First-principles data

Task: estimate the DFT-r2SCAN result for NaCuO2 [Cmcm].
Answer: conventional cell volume 205.6 Å³ and number of formula units Z 4

Task: estimate the DFT-r2SCAN result for La₂Cr₂Si₂N [No. 12].
Answer: conventional cell volume 260.7 Å³ and number of formula units Z 2

Task: estimate the r2SCAN+D4 result for gamma′-Fe₄N [No. 221].
Answer: conventional cell volume 54.10 Å³ and number of formula units Z 1

Q: What does MACE-MPA-0 (machine-learned potential) give for HfZrTi₂S₈ [No. 38]?
A: The conventional cell volume is 461.4 Å³ and the number of formula units Z is 2.

Task: estimate the DFT-PBE result for LaAuSn [No. 186].
Answer: conventional cell volume 159.4 Å³, number of formula units Z 2 and volume per atom 26.57 Å³

Q: What does DFT-r2SCAN give for K₆AsBi [No. 187]?
A: The conventional cell volume (Z = 1) is 330.2 Å³ and the volume per atom is 41.28 Å³.

Q: What does DFT-r2SCAN give for Sn₂C [No. 119]?
A: The conventional cell volume (12 atoms) is 263.6 Å³.

Task: estimate the DFT-r2SCAN result for ZrVCu2Ga4 [P4mm] (remark: doubtful: the cells may be in different spin or electronic states, so their differences needn't come from the stated change).
Answer: conventional cell volume 121.3 Å³ and number of formula units Z 1

Task: estimate the r2SCAN+rVV10 result for SmBe₂ScS₅ [No. 8].
Answer: conventional cell volume (144 atoms) 2612 Å³

Task: estimate the SevenNet-l3i5 (machine-learned potential) result for Bi₂AsSe₂ [No. 12].
Answer: conventional cell volume (20 atoms) 591.2 Å³ and volume per atom 29.56 Å³

Q: What does DFT-PBEsol give for FeCo₂Pd₂ [No. 2]?
A: The conventional cell volume (5 atoms) is 62.13 Å³.

Task: estimate the r2SCAN+rVV10 result for SnPb₇Se₄Te₄ [No. 6].
Answer: conventional cell volume (16 atoms) 502.1 Å³

Task: estimate the DFT-r2SCAN result for Cd₆PtO₈ [No. 225].
Answer: conventional cell volume (60 atoms) 813.6 Å³

Task: estimate the DFT-HSE06 result for MgMnSTe [No. 26].
Answer: conventional cell volume (8 atoms) 219.3 Å³

Q: What does rVV10 give for Sr₂CdI₆ [No. 162]?
A: The conventional cell volume is 381.4 Å³, the number of atoms in the cell is 9 and the volume per atom is 42.38 Å³.

Task: estimate the vdW-DF-cx result for Mg₂Zr₂N [No. 164].
Answer: conventional cell volume (Z = 1) 94.00 Å³

Q: What does Stillinger-Weber (force field) give for CdHgZn2Te4 [P-42m]?
A: The conventional cell volume is 247.9 Å³ and the number of atoms in the cell is 8.

Task: estimate the DFT-r2SCAN result for BaTeO₃ [No. 160].
Answer: conventional cell volume (hexagonal axes) 260.1 Å³ and number of formula units Z 3

Task: estimate the DFT-HSE06 result for Y₂Pd₂CdHgGe₄ [No. 21].
Answer: conventional cell volume 391.0 Å³ and number of formula units Z 2

Task: estimate the MS-B86bl result for ordered Ti₂Mg₀.₅Cd₀.₅ [No. 65].
Answer: conventional cell volume 222.0 Å³ and number of atoms in the cell 12

Task: estimate the PET-MAD-S 1.6 (machine-learned potential) result for TaNi₂B₄ [No. 71].
Answer: conventional cell volume (14 atoms) 119.0 Å³

Q: What does DFT-r2SCAN give for Zn₃(BO₃)₂ [No. 58]?
A: The conventional cell volume is 208.3 Å³ and the number of formula units Z is 2.

Q: What does r2SCAN+U give for MnAlZrO5 [P21/c]?
A: The conventional cell volume is 646.4 Å³ and the number of formula units Z is 8.

Task: estimate the WC result for HfTiCu [No. 107].
Answer: conventional cell volume 98.44 Å³ and number of atoms in the cell 6

Q: What does GFN1-xTB (tight binding) give for IrPtNi6Si8 [Pm] (remark: doubtful: it relaxed to a cell whose proportions differ from the given one's by over 8%)?
A: The conventional cell volume is 230.4 Å³, the number of atoms in the cell is 16 and the volume per atom is 14.40 Å³.

Q: What does DFT-r2SCAN give for LaMoSbO₆ [No. 113]?
A: The conventional cell volume is 284.2 Å³ and the number of atoms in the cell is 18.

Q: What does DFT-r2SCAN give for Pb₅Ge₃O₈ [No. 107]?
A: The conventional cell volume is 568.6 Å³ and the number of formula units Z is 2.

Q: What does DFT-r2SCAN give for FrCuF₃ [No. 20]?
A: The conventional cell volume (40 atoms) is 717.6 Å³.

Task: estimate the PET-OMAD-S (machine-learned potential) result for SnGe₂C₂ [No. 160].
Answer: conventional cell volume (hexagonal axes) 460.4 Å³, number of formula units Z 6 and volume per atom 15.35 Å³

Task: estimate the DFT-r2SCAN result for LaScO₃ [No. 167].
Answer: conventional cell volume (hexagonal axes, 30 atoms) 398.8 Å³

Q: What does DFT-PBE give for Mg₃Zn₂CdS₃Se₃ [No. 8]?
A: The conventional cell volume is 583.1 Å³ and the number of formula units Z is 2.

Task: estimate the MACE-MPA-0 (machine-learned potential) result for BaCa₈As₂P₄ [No. 1].
Answer: conventional cell volume (15 atoms) 430.9 Å³ and volume per atom 28.73 Å³